crystal & symmetry & theory & result \\
\hline
hcp elemental lead & - & DFT (PBE) & unit cell volume (2 atoms) 63.55 Å³ \\
monoclinic yttrium orthoniobate & P2/c, monoclinic & r2SCAN meta-GGA & cell volume 146.7 Å³; number of formula units Z 2 \\
hexagonal Al$_{2}$Ag$_{3}$Sr & P6/mmm, hexagonal & MS-PBEl & volume of the unit cell 124.6 Å³; number of atoms in the cell 6 \\
tetragonal Cd$_{4}$Ca$_{4}$SiGe$_{3}$ & I4mm, tetragonal & r2SCAN+SOC & volume of the unit cell (24 atoms) 565.6 Å³; volume per atom 23.57 Å³ \\
fcc La & Fm-3m & DFT-LDA & volume of the conventional unit cell (4 atoms) 127.2 Å³; volume per atom 31.80 Å³ \\
AgTaO3 & R3c & vdW-DF-cx & volume of the conventional unit cell (hexagonal axes, 30 atoms) 361.5 Å³ \\
trigonal MgCd$_{2}$S$_{2}$Te & P3m1, trigonal & PET-OMAD-S (machine-learned potential) & unit-cell volume (Z = 1) 162.2 Å³ \\
tetragonal SnHf$_{3}$O$_{8}$ & P4/mmm, tetragonal & r2SCAN meta-GGA & cell volume V 129.8 Å³; number of atoms in the cell 12 \\
cubic IrMnTiGe & F$\bar{4}$3m, cubic & DFT (PBEsol) & volume of the unit cell 209.6 Å³; number of atoms in the cell 16; volume per atom 13.10 Å³ \\
stoiberite (V$_{2}$Cu$_{5}$O$_{10}$) & - & r2SCAN+U & cell volume (68 atoms) 795.6 Å³; volume per atom 11.70 Å³ \\
LaAuGa2 & R-3m & PET-MAD-S 1.6 (machine-learned potential) & unit cell volume (hexagonal axes) 264.6 Å³; number of formula units Z 3 \\
trigonal Cd$_{2}$SSe & P3m1, trigonal & Stillinger-Weber (force field) & unit cell volume (4 atoms) 104.9 Å³; volume per atom 26.23 Å³ \\
4H-carborundum & - & CHGNet 0.3.0 (machine-learned potential) & unit cell volume 83.99 Å³; number of formula units Z 4; volume per atom 10.50 Å³ \\
stannite-type InZn$_{2}$CuSe$_{4}$ & - & DFT-LDA & unit cell volume (16 atoms) 363.4 Å³ \\
rhombohedral AlIn$_{3}$Sb$_{4}$ & R3m, rhombohedral & MACE-MPA-0 (machine-learned potential) & volume of the unit cell (hexagonal axes, 24 atoms) 827.6 Å³ \\
trigonal TaWVC$_{3}$ & P3m1, trigonal & DFT (PBEsol) & cell volume 60.17 Å³; number of formula units Z 1 \\